Simulation summary

| crystal | symmetry | theory | volume of the conventional unit cell (Z = 1) [Å³] | volume per atom [Å³] |
|---|---|---|---|---|
| CdSn2CuO4 | P4mm | r2SCAN+D3(BJ) | 115.8 | 14.47 |